[r2SCAN] epsilon-Cu3Sn (Cmcm, No. 63): Cu-3d N(E_F) per eV per Cu atom = 0.087, Sn-5s N(E_F) per eV per Sn atom = 0.063, Sn-5p N(E_F) per eV per Sn atom = 0.43
[r2SCAN] rhombohedral H4MnO4P2 (R-3, No. 148): 3d orbital population per Mn atom (occupied states) = 5.2, Mn 3d-band center vs. VBM (occupied states) = -1.40 eV, 1s orbital population per H atom (occupied states) = 1.0, H 1s-band center vs. VBM (occupied states) = -5.91 eV, 3p orbital population per P atom (occupied states) = 1.9, P 3p-band center vs. VBM (occupied states) = -6.90 eV